CsCl-type rhodium aluminide was studied in MS-PBEl, where its conventional cell volume equals 26.55 Å³, its number of atoms in the cell equals 2 and its volume per atom equals 13.28 Å³.
C<sub>14</sub>H<sub>10</sub>N<sub>4</sub>O<sub>4</sub> (P-1) was studied in rVV10, where its conventional cell volume (Z = 1) equals 325.3 Å³.
Na<sub>3</sub>Ba<sub>3</sub>SbBi<sub>2</sub> (P-62m) was studied in PBEsol, where its conventional cell volume (Z = 1) equals 319.4 Å³.
Within TPSS, Mg2TeS (P4/mmm) is found to have a conventional cell volume of 89.65 Å³ and a number of formula units Z of 1.
PtAuAg<sub>2</sub> (R-3m) was studied in PBEsol, where its conventional cell volume (hexagonal axes) equals 193.8 Å³, its number of formula units Z equals 3 and its volume per atom equals 16.15 Å³.
BaGeBr<sub>6</sub> (Fm-3m) was studied in SOGGA, where its conventional cell volume equals 1392 Å³ and its number of atoms in the cell equals 32.
Ga2AlP3 (I-4m2) was studied in PBEsol, where its conventional cell volume (12 atoms) equals 242.6 Å³.
Within r2SCAN+D4, Ga<sub>2</sub>SbSe (P-3m1) is found to have a conventional cell volume (Z = 2) of 215.2 Å³.
Within PBEsol, RuCo<sub>2</sub>Ni<sub>2</sub> (C2/m) is found to have a conventional cell volume of 110.1 Å³ and a number of formula units Z of 2.
Nb<sub>4</sub>Ir<sub>4</sub>Ga<sub>2</sub>BiSb (I-4) was studied in r2SCAN, where its conventional cell volume (24 atoms) equals 462.0 Å³.
Within PBE, Cs<sub>2</sub>Ag<sub>2</sub>ZrTe<sub>4</sub> (P4<sub>2</sub>/mcm) is found to have a conventional cell volume (18 atoms) of 691.2 Å³.
Within PET-OMAD-S (machine-learned potential), Y<sub>2</sub>AlSi<sub>2</sub> (Immm) is found to have a conventional cell volume (10 atoms) of 198.3 Å³.
CaTiSeO<sub>6</sub> (P-31c) was studied in r2SCAN, where its conventional cell volume equals 216.8 Å³ and its number of formula units Z equals 2.
Within r2SCAN+U+rVV10, dicopper oxide (Cu<sub>2</sub>O) (C2/m) is found to have a conventional cell volume (24 atoms) of 300.2 Å³.
ScNi<sub>2</sub>Pt<sub>2</sub>Zn (Imm2) was studied in PBEsol, where its conventional cell volume (12 atoms) equals 173.0 Å³.
nickel monosilicide (NiSi) (F-43m) was studied in PBE, where its conventional cell volume (8 atoms) equals 136.5 Å³.
Within r2SCAN, BaAgPS4 (I-4) (remark: doubtful: it relaxed to a cell whose proportions differ from the given one's by over 8%) is found to have a conventional cell volume (Z = 2) of 406.6 Å³.
Within r2SCAN, CaScGe (I4/mmm) is found to have a conventional cell volume (Z = 4) of 296.2 Å³.
Within HSE06+D3(BJ), Sn<sub>2</sub>S<sub>3</sub>Se (P-3m1) is found to have a conventional cell volume of 270.1 Å³ and a number of atoms in the cell of 12.
Within WC, La<sub>2</sub>MoO<sub>6</sub> (I-42m) is found to have a conventional cell volume (Z = 2) of 293.5 Å³.
Be<sub>3</sub>Mg<sub>3</sub>S<sub>5</sub>Te (P3m1) was studied in SCAN+rVV10, where its conventional cell volume equals 235.0 Å³ and its number of formula units Z equals 1.
HfZr<sub>3</sub>O<sub>8</sub> (Cmmm) was studied in r2SCAN, where its conventional cell volume equals 261.8 Å³, its number of formula units Z equals 2 and its volume per atom equals 10.91 Å³.
PbAl<sub>2</sub>TiO<sub>6</sub> (I-42m) was studied in PBEsol, where its conventional cell volume (20 atoms) equals 200.9 Å³ and its volume per atom equals 10.04 Å³.
Within PBEsol+D3, hexagonal Li3Sb (P63/mmc) is found to have a conventional cell volume of 149.1 Å³, a number of atoms in the cell of 8 and a volume per atom of 18.63 Å³.